Simulation summary

[r2SCAN meta-GGA] HfTiNb2 in F-43m: volume = 19.0 A^3/atom
[r2SCAN+rVV10] Cs3PaCl8 in I-42m: heat of formation = -2.27 eV per atom